{"formula": "Cu3La2O7Sr", "sg": "#55", "xc": "r²SCAN+U", "volume of the unit cell [Å³]": 332.0, "number of atoms in the cell": 26, "volume per atom [Å³]": 12.77}
{"formula": "YbIn3", "sg": "Pm-3m", "xc": "PBEsol", "unit cell volume [Å³]": 94.60, "number of formula units Z": 1}
{"formula": "MgSnSb2", "sg": "P-42c", "xc": "r²SCAN+rVV10", "unit cell volume [Å³]": 548.6, "number of formula units Z": 4, "volume per atom [Å³]": 34.29}
{"formula": "Ti5Fe4Au", "sg": "P4/mmm", "xc": "PBEsol", "unit cell volume [Å³]": 132.3, "number of formula units Z": 1}
{"formula": "Br4Cl2Na2Se", "sg": "#87", "xc": "PBEsol", "cell volume V (18 atoms) [Å³]": 486.5}
{"formula": "Lu2O4Pd", "sg": "#64", "xc": "r2SCAN", "unit cell volume [Å³]": 351.4, "number of formula units Z": 4}
{"formula": "GaScZn", "sg": "#194", "xc": "r2SCAN", "cell volume [Å³]": 103.8, "number of formula units Z": 2}
{"formula": "AuBi3Cu2Sr6", "sg": "#71", "xc": "HISS", "unit cell volume [Å³]": 762.5, "number of formula units Z": 2}
{"formula": "NPdTi2", "sg": "#194", "xc": "r2SCAN", "unit-cell volume [Å³]": 101.4, "number of atoms in the cell": 8, "volume per atom [Å³]": 12.67}
{"formula": "Au2Cs4Te", "sg": "#122", "xc": "r2SCAN", "unit cell volume [Å³]": 1332, "number of formula units Z": 4}
{"formula": "ZrTaCoNi3", "sg": "R3m", "xc": "SevenNet-0 (machine-learned potential)", "unit cell volume (hexagonal axes, 18 atoms) [Å³]": 240.5, "volume per atom [Å³]": 13.36}
{"formula": "Rb4Br3Cl", "sg": "Pm-3m", "xc": "PET-OMAD-S (machine-learned potential)", "volume of the unit cell [Å³]": 311.4, "number of atoms in the cell": 8}
{"formula": "Zr3Nb2GaAl3", "sg": "Cmcm", "xc": "r2SCAN", "unit-cell volume [Å³]": 662.8, "number of formula units Z": 4}
{"formula": "SeTi2", "sg": "#12", "xc": "PET-OMat-S (machine-learned potential)", "conventional cell volume [Å³]": 439.1, "number of formula units Z": 8}
{"formula": "BiTe4Tl5", "sg": "#12", "xc": "PBEsol", "cell volume V (Z = 2) [Å³]": 690.9}
{"formula": "hexagonal close-packed Y", "xc": "r2SCAN", "cell volume V [Å³]": 66.94, "number of atoms in the cell": 2}